First-principles data

Calculations on Li3Cr2SbO6 in C2/m with PBE+U yield a volume of the conventional unit cell of 253.7 Å³, a number of formula units Z of 2 and a volume per atom of 10.57 Å³.
With TM, we obtain for Ba2S3 (barium sulfide) in P-1 a volume of the conventional unit cell (5 atoms) of 146.9 Å³ and a volume per atom of 29.38 Å³.
With r²SCAN, we obtain for Ti3Pt2B4 (titanium platinum boride) in P-3m1 a volume of the conventional unit cell (9 atoms) of 98.82 Å³.
With EAM (force field), we obtain for AgCo4Ni3 intermetallic in P3m1 a volume of the conventional unit cell of 95.64 Å³ and a number of formula units Z of 1.
With PET-OMat-S (machine-learned potential), we obtain for SmLa intermetallic in P4/mmm a volume of the conventional unit cell (2 atoms) of 70.83 Å³.
Calculations on ilmenite-type magnesium metagermanate with r²SCAN+U yield a volume of the conventional unit cell (hexagonal axes, 30 atoms) of 291.0 Å³ and a volume per atom of 9.700 Å³.
With PBE, we obtain for BaCuAg in Pmma a volume of the conventional unit cell of 167.7 Å³ and a number of formula units Z of 2.
Calculations on Mo2VSi2 (molybdenum vanadium silicide) in P4/mbm with r²SCAN yield a volume of the conventional unit cell (10 atoms) of 138.8 Å³ and a volume per atom of 13.88 Å³.
With MS2, we obtain for holmium in P63/mmc a volume of the conventional unit cell of 64.61 Å³ and a number of atoms in the cell of 2.
Calculations on trivanadium heptoxide in P21/c with r²SCAN+U yield a volume of the conventional unit cell (Z = 4) of 610.8 Å³.
Calculations on sodium lutetium tungstate in I-4 with PBEsol yield a volume of the conventional unit cell of 291.6 Å³, a number of formula units Z of 2 and a volume per atom of 12.15 Å³.
Calculations on chalcopyrite magnesium silicon phosphide with MS-B86bl yield a volume of the conventional unit cell (Z = 4) of 338.6 Å³.
Calculations on ScBe3B2 (scandium beryllium boride) in P6/mmm with r²SCAN yield a volume of the conventional unit cell of 54.66 Å³ and a number of formula units Z of 1.
With PBEsol, we obtain for pyrite-type SiN2 a volume of the conventional unit cell of 87.60 Å³ and a number of formula units Z of 4.
With PBEsol, we obtain for TlGaF6 (thallium gallium fluoride) in R-3 a volume of the conventional unit cell (hexagonal axes) of 325.7 Å³ and a number of atoms in the cell of 24.
Calculations on TiSBr in F-43m with rev-vdW-DF2 yield a volume of the conventional unit cell of 1037 Å³, a number of formula units Z of 16 and a volume per atom of 21.60 Å³.
With PBEsol, we obtain for Rb3NbSe3Te in Cmc21 a volume of the conventional unit cell of 1167 Å³, a number of formula units Z of 4 and a volume per atom of 36.46 Å³.
Calculations on Sr2As in I4/mmm with r²SCAN+rVV10 yield a volume of the conventional unit cell of 387.4 Å³ and a number of formula units Z of 4.
Calculations on SrCa2SnTe4 in Pmm2 with r²SCAN yield a volume of the conventional unit cell of 272.8 Å³ and a number of atoms in the cell of 8.
With PBEsol, we obtain for TiPt3Al8 in C222 a volume of the conventional unit cell of 395.5 Å³ and a number of formula units Z of 2.
Calculations on Pt3B2 (platinum boride) in R-3c with r²SCAN yield a volume of the conventional unit cell (hexagonal axes) of 368.4 Å³, a number of formula units Z of 6 and a volume per atom of 12.28 Å³.
Calculations on Mn2Fe3Ti(PO4)6 in P1 with r²SCAN+U yield a volume of the conventional unit cell of 437.8 Å³ and a number of atoms in the cell of 36.
With rev-vdW-DF2, we obtain for InBiSb2S3Te3 in Pm a volume of the conventional unit cell (Z = 1) of 287.3 Å³ and a volume per atom of 28.73 Å³.
Calculations on ordered Mg0.25Zn0.125Cd0.625O in Cm with MACE-MPA-0 (machine-learned potential) yield a volume of the conventional unit cell (32 atoms) of 482.0 Å³.
With PBEsol, we obtain for zinc oxide in P3m1 a volume of the conventional unit cell of 142.2 Å³, a number of formula units Z of 6 and a volume per atom of 11.85 Å³.
Calculations on Zr3PtRh2Zn3 intermetallic in P-62m with PBEsol yield a volume of the conventional unit cell of 149.4 Å³ and a number of atoms in the cell of 9.
With r²SCAN, we obtain for KTl2NbSe4 in I-42m a volume of the conventional unit cell of 508.6 Å³ and a number of atoms in the cell of 16.
With r²SCAN, we obtain for ZrWN2 (zirconium tungsten nitride) in P-6 a volume of the conventional unit cell of 140.6 Å³, a number of formula units Z of 3 and a volume per atom of 11.72 Å³.
With PET-OMat-S (machine-learned potential), we obtain for chalcopyrite zinc germanium nitride a volume of the conventional unit cell (Z = 4) of 187.5 Å³.
Calculations on SeO2Cl2 in Fdd2 with vdW-DF2 yield a volume of the conventional unit cell of 934.0 Å³, a number of atoms in the cell of 40 and a volume per atom of 23.35 Å³.
Calculations on MgCdZn2S4 in P-42m with WC yield a volume of the conventional unit cell of 170.4 Å³, a number of formula units Z of 1 and a volume per atom of 21.30 Å³.
With r²SCAN+D4, we obtain for NbIO2F4 in C2 a volume of the conventional unit cell (Z = 2) of 255.2 Å³ and a volume per atom of 15.95 Å³.